## L12 PdCu3 (space group Pm-3m)
PBE results
conventional cell volume: 51.59 Å³
number of atoms in the cell: 4

## Zn3AsP (space group P4_2/nmc, No. 137)
HSE06 results
cell volume V: 791.2 Å³
number of formula units Z: 8

## CuIn2AsTe2 (space group I-4m2, No. 119)
r²SCAN+rVV10 results
unit cell volume: 352.1 Å³
number of formula units Z: 2

## RbLiMgSe2 (space group I-4m2, No. 119)
MACE-MPA-0+D3(BJ) (machine-learned potential) results
cell volume: 255.4 Å³
number of atoms in the cell: 10
volume per atom: 25.54 Å³